First-principles data

* ZrS [P4/nmm]: DFT-r2SCAN Zr RMS displacement per axis at 0 K 0.040 Å, S RMS displacement per axis at 0 K 0.049 Å
* MgGa₂Te₄ (magnesium gallium telluride) [I4̄2m]: r²SCAN+rVV10 Mg RMS displacement per axis at 0 K 0.062 Å, Ga RMS displacement per axis at 0 K 0.047 Å, Te RMS displacement per axis at 0 K 0.042 Å
* MnGe₂Se₄ [R3̄m]: r²SCAN+rVV10 Mn RMS displacement per axis at 0 K 0.045 Å, Ge RMS displacement per axis at 0 K 0.047 Å, Se RMS displacement per axis at 0 K 0.044 Å
* strontium nitrate [Pa3̄]: DFT-r2SCAN Sr RMS displacement per axis at 0 K 0.046 Å, N RMS displacement per axis at 0 K 0.058 Å, O RMS displacement per axis at 0 K 0.073 Å
* KTbGeS₄ [P2₁]: r²SCAN+rVV10 K RMS displacement per axis at 0 K 0.069 Å, Tb RMS displacement per axis at 0 K 0.037 Å, Ge RMS displacement per axis at 0 K 0.042 Å, S RMS displacement per axis at 0 K 0.055 Å
* ScGaS₃ (scandium gallium sulfide) [Pnma]: DFT-r2SCAN Sc RMS displacement per axis at 0 K 0.049 Å, Ga RMS displacement per axis at 0 K 0.045 Å, S RMS displacement per axis at 0 K 0.052 Å
* Li8PtO6 [R-3]: DFT-r2SCAN Li RMS displacement per axis at 0 K 0.080 Å, Pt RMS displacement per axis at 0 K 0.025 Å, O RMS displacement per axis at 0 K 0.055 Å
* MgAl10O16 [R3m]: DFT-r2SCAN Mg RMS displacement per axis at 0 K 0.046 Å, Al RMS displacement per axis at 0 K 0.042 Å, O RMS displacement per axis at 0 K 0.049 Å